Calculated properties

| formula | symmetry | functional | conventional cell volume (Z = 2) [Å³] |
|---|---|---|---|
| Rh4Ru | I4/m | r2SCAN | 136.7 |